| Formula | Space group | Theory | Remark | Energy of mixing from Ba3AlO and Sr3AlO in the Pm-3m structure [meV/atom] |
|---|---|---|---|---|
| Al1 Ba2 O1 Sr1 | P4/mmm | r²SCAN-L | doubtful: it includes the strain energy of another functional's geometry | 7.431 |